Calculated properties

With RPBE+U, we obtain for MgPbSe2 (R3m) a cell volume (hexagonal axes, 12 atoms) of 411.0 Å³.
Calculations on LiReO4 (Fd-3m) with GGA-PBEsol yield a cell volume (48 atoms) of 661.2 Å³ and a volume per atom of 13.77 Å³.
With r2SCAN+rVV10, we obtain for NaAlF4 (Cmcm) a cell volume (24 atoms) of 278.9 Å³.
With r²SCAN, we obtain for Rb2Ba2O3 (I2_13) a cell volume of 667.8 Å³ and a number of atoms in the cell of 28.
Calculations on Fe2O3 (Cmc2_1) with GGA-PBE yield a cell volume of 317.8 Å³, a number of atoms in the cell of 20 and a volume per atom of 15.89 Å³.
Calculations on Ti2Ni3Bi3 (C2/m) with r2SCAN+rVV10 yield a cell volume of 623.0 Å³ and a number of formula units Z of 4.
With r²SCAN, we obtain for Sc5BN6 (P2/m) a cell volume of 128.0 Å³ and a number of atoms in the cell of 12.
Calculations on CaPbC4N4S4 (C2) with SevenNet-l3i5 (machine-learned potential) yield a cell volume (28 atoms) of 532.1 Å³ and a volume per atom of 19.00 Å³.
Calculations on Hg3Zn4Se7 (I-4m2) with GGA-PBEsol yield a cell volume (Z = 2) of 701.8 Å³.
Calculations on La4HfTi3O14 (R-3m) with r²SCAN yield a cell volume (hexagonal axes, 66 atoms) of 870.5 Å³ and a volume per atom of 13.19 Å³.
Calculations on Sc6ZnGeN8 (P-42m) with vdW-DF2 yield a cell volume (Z = 1) of 234.3 Å³.
Calculations on Sb4O4BrF3 (P21/m) with r2SCAN+rVV10 yield a cell volume of 441.1 Å³, a number of formula units Z of 2 and a volume per atom of 18.38 Å³.
Calculations on EuCa2Zn2 (Cmmm) with HSE yield a cell volume (10 atoms) of 322.2 Å³.
With r2SCAN+D4, we obtain for CaMgO4 (P2_1/c) a cell volume (12 atoms) of 131.9 Å³.
Calculations on Li2MgIn (Fm-3m) with HSE12s yield a cell volume (16 atoms) of 300.2 Å³ and a volume per atom of 18.76 Å³.
Calculations on SiPb (P6_3mc) with SevenNet-0 (machine-learned potential) yield a cell volume of 126.0 Å³, a number of formula units Z of 2 and a volume per atom of 31.50 Å³.
With rVV10, we obtain for GeO (Pmn2_1) a cell volume of 66.57 Å³, a number of formula units Z of 2 and a volume per atom of 16.64 Å³.
With GGA-PBEsol, we obtain for CaPb2Hf3O9 (Cmmm) a cell volume (Z = 2) of 410.7 Å³.
With r²SCAN, we obtain for SnGe5Si2 (Cmm2) a cell volume (16 atoms) of 375.9 Å³.
Calculations on CuI (P3m1) with PBE+D3(BJ) yield a cell volume (Z = 6) of 309.2 Å³.
With rev-vdW-DF2, we obtain for CdPt2Ga (Fmmm) a cell volume of 257.6 Å³ and a number of atoms in the cell of 16.
With GGA-PBEsol, we obtain for In2BiSb3Te2 (P1) a cell volume (Z = 1) of 240.1 Å³.
With r²SCAN, we obtain for ZrTa2N4 (Cmcm) a cell volume of 313.0 Å³ and a number of formula units Z of 4.
Calculations on Ba2Zn4Ga (P21/m) with r²SCAN yield a cell volume of 357.8 Å³, a number of formula units Z of 2 and a volume per atom of 25.56 Å³.
With PET-OMat-S (machine-learned potential), we obtain for Pb4Zn4S7Se (Cm) a cell volume of 800.3 Å³ and a number of formula units Z of 2.
With GGA-PBEsol, we obtain for MgTe (F-43m) (remark: doubtful) a cell volume (Z = 4) of 267.2 Å³ and a volume per atom of 33.41 Å³.
With HSE, we obtain for RhNi2Zn3 (P4/mmm) a cell volume (6 atoms) of 74.20 Å³ and a volume per atom of 12.37 Å³.
Calculations on arsenopyrite-type FeAsSe with r²SCAN yield a cell volume (12 atoms) of 195.4 Å³.
With r²SCAN, we obtain for Ni2GeO4 (Fd-3m) a cell volume of 556.8 Å³ and a number of atoms in the cell of 56.
Calculations on KAg3F6 (Cmmm) with SevenNet-l3i5 (machine-learned potential) yield a cell volume (Z = 2) of 351.3 Å³ and a volume per atom of 17.57 Å³.
Calculations on Na11Pt2Au7 (Cm) with GGA-PBEsol yield a cell volume (Z = 2) of 825.2 Å³.
Calculations on Ti2W (C2/m) with SevenNet-l3i5 (machine-learned potential) yield a cell volume (Z = 4) of 195.1 Å³.